Ti3NbPd2 (P4/mmm) by PET-OMAD-S (machine-learned potential) -> unit cell volume (Z = 1) 94.44 Å³
Nb4N4S3O (P1) by r2SCAN -> unit cell volume 164.8 Å³, number of atoms in the cell 12, volume per atom 13.73 Å³
SnSi3C2Ge2 (P3m1) by GFN1-xTB (tight binding) -> unit cell volume 132.3 Å³, number of atoms in the cell 8
K2YPuO6 (No. 225) by r2SCAN -> unit cell volume (Z = 4) 611.2 Å³
Mg2GeSn3O6 (No. 8) by MACE-MPA-0 (machine-learned potential) (remark: doubtful: it relaxed to a cell whose proportions differ from the given one's by over 8%) -> unit cell volume 427.2 Å³, number of atoms in the cell 24, volume per atom 17.80 Å³
half-Heusler TaPtGa by r2SCAN -> unit cell volume 217.9 Å³, number of formula units Z 4
YScIn2N4 (Pmm2) by PBE -> unit cell volume (Z = 1) 104.5 Å³
Tl2I3Br (P4/nmm) by r2SCAN+rVV10 -> unit cell volume (12 atoms) 482.0 Å³
cubic Y2O3 by HSE06 -> unit cell volume (80 atoms) 1186 Å³
MnAgAu6 (No. 38) by r2SCAN -> unit cell volume 277.1 Å³, number of formula units Z 2, volume per atom 17.32 Å³
Nb5WSn2 (No. 115) by PBEsol -> unit cell volume (8 atoms) 142.7 Å³
Co2P (No. 139) by PBEsol -> unit cell volume (6 atoms) 66.16 Å³
CsRb2Au3As2 (No. 166) by PBEsol -> unit cell volume (hexagonal axes, Z = 3) 713.5 Å³
rock-salt ZrN (Fm-3m) by r2SCAN -> unit cell volume (8 atoms) 96.46 Å³
MgCdZnO3 (No. 36) by SevenNet-l3i5 (machine-learned potential) -> unit cell volume 328.0 Å³, number of formula units Z 4
Zn4As2IBr (I-4) by MACE-MPA-0 (machine-learned potential) -> unit cell volume (16 atoms) 438.9 Å³
Ti3Zn (No. 194) by PET-OMat-S (machine-learned potential) -> unit cell volume (Z = 2) 130.8 Å³
NaS (No. 2) by PBEsol -> unit cell volume (4 atoms) 95.27 Å³
Ag2InScSe3S (P1) by r2SCAN -> unit cell volume (8 atoms) 215.2 Å³, volume per atom 26.90 Å³
CdSiCl6 (No. 148) by r2SCAN -> unit cell volume (hexagonal axes) 534.9 Å³, number of formula units Z 3
TlBCl4 (No. 88) by r2SCAN -> unit cell volume 636.7 Å³, number of atoms in the cell 24
Sb2Se3 (No. 62) by PBE+D3 -> unit cell volume (20 atoms) 564.8 Å³
Sc2Nb2VIn (No. 123) by PBEsol -> unit cell volume (Z = 1) 113.3 Å³
HoAu (No. 63) by r2SCAN -> unit cell volume (8 atoms) 185.2 Å³, volume per atom 23.15 Å³